Simulation summary

| Crystal | Space group | Functional | Unit cell volume (12 atoms) [Å³] | Volume per atom [Å³] |
|---|---|---|---|---|
| TiPtSi | F-43m | PBEsol | 199.3 | 16.61 |